HISS run on Ru6Cu2IrCo6 in Cm (remark: not the ground state) finished: total magnetic moment = 22.1 μB per formula unit
r²SCAN+rVV10 run on PbGeS₂ in Pmc2₁ finished: magnetic moment = 0.00 μB per formula unit
DFT-PBE run on LuPt₂In in Fm-3m finished: magnetic moment = 0.00 μB/formula unit
r²SCAN+rVV10 run on Mg₂PdO₄ in P4₁22 finished: net magnetic moment = 0.00 μB/formula unit
DFT (r2SCAN) run on Li₂CN₂ in R-3m finished: total spin moment per formula unit = 0.00 μB
DFT (r2SCAN) run on SrCuSb2O5 in R-3 finished: total magnetic moment = 0.00 μB/formula unit
r²SCAN+rVV10 run on VW₃Se₈ in P-6m2 finished: net moment per formula unit = 0.99 μB
DFT (r2SCAN) run on TiCoGe₂ in Pbam finished: total spin moment per formula unit = 0.00 μB
hybrid DFT (HSE06) run on NaMgF3 in Pm-3m finished: magnetic moment = 0.00 μB/formula unit
r²SCAN+U run on LiCu2O2 in Pnma finished: net moment = 0.00 μB/formula unit
DFT (r2SCAN) run on BaCaAg in Pmm2 finished: magnetic moment per formula unit = 0.10 μB
DFT (r2SCAN) run on LiMg₈Au₆ in R-3 finished: magnetic moment = 0.00 μB/formula unit
DFT (r2SCAN) run on CoPO4 in I-4 finished: total magnetic moment = 0.00 μB/formula unit
r²SCANh run on scheelite-type ErAsO₄ (remark: another spin order may be lower) finished: total magnetic moment = 3.0 μB per formula unit
DFT (r2SCAN) run on NaTl₄Nb₃O₁₄ in R-3m finished: magnetic moment per formula unit = 0.00 μB
DFT (r2SCAN) run on MoAl₅ in R-3c finished: total magnetic moment = 0.00 μB per formula unit
BLYP run on VZn3 in Fmmm (remark: another spin order may be lower) finished: magnetic moment per formula unit = 2.22 μB
r²SCAN+D4 run on As2F8 in P1 finished: total magnetic moment = 0.00 μB per formula unit
DFT-PBE run on CuCrSe2 in R3m finished: net moment per formula unit = 0.00 μB
DFT (r2SCAN) run on Bi₂W₃O₁₀(TeO₃)₂ in C2/c finished: magnetic moment per formula unit = 0.00 μB
TM run on Fe₃GeO₄ in I-42m (remark: not the ground state) finished: magnetic moment per formula unit = 12.0 μB
r²SCAN+U+rVV10 run on RbKFe₂Cl₆ in C2/c finished: net moment per formula unit = 0.00 μB
DFT (r2SCAN) run on Li₈Co₈C₃₂O₃₁Se in R3m finished: magnetic moment per formula unit = 0.00 μB
r²SCAN+U run on La₂MgNiO₆ in R-3 finished: magnetic moment = 0.00 μB per formula unit
r²SCAN+U+rVV10 run on FeBrCl2 in C2/c finished: net magnetic moment = 0.00 μB per formula unit
DFT (r2SCAN) run on YTe in P6₃/mmc finished: total spin moment = 0.00 μB per formula unit
DFT (r2SCAN) run on Ce2H4S in R-3m finished: net magnetic moment = 2.00 μB per formula unit
r²SCAN+rVV10 run on BiSeBr in Pnma finished: total spin moment = 0.00 μB/formula unit
HISS run on Tl2MnSnTe4 in I-42m (remark: not the ground state) finished: magnetic moment per formula unit = 5.00 μB
DFT-PBEsol run on TaRh₄In₃ in Pmmn finished: magnetic moment = 0.00 μB/formula unit
r²SCAN+rVV10 run on Sm₂Ti₂O₇ in Fd-3m (remark: 4f moments left out) finished: net magnetic moment = 0.00 μB per formula unit
OFR2 run on Cu₃AgBr₄Cl₄ in C2/m (remark: another spin order may be lower) finished: magnetic moment = 2.54 μB/formula unit